At the r2SCAN+rVV10 level, Ni4Bi2S (space group P4/mmm) (remark: the magnetic order is undecided) shows a total moment μ_tot of 0.00 μB per formula unit.
At the r2SCAN+U level, Fe4CdCuO8 (space group Cm) shows a total magnetic moment per formula unit of 11.00 μ_B.
At the r2SCAN+rVV10 level, LaInTe2 (space group R-3m) shows a total spin moment per formula unit of 0.00 μB.
At the DFT-r2SCAN level, NiCo3Zr2 (space group R-3m) shows a net moment of 3.32 μB/formula unit.